Simulation summary

We ran GGA-PBEsol on Ti₂Ta₂Ru₂Co₃Ni₃ (P1) (remark: doubtful: the cells may differ in a second way, such as a distortion that only some of them made, so their differences needn't come from the stated change) and found that its total-energy difference E − E(ordered R3m) is -5.957 meV/atom.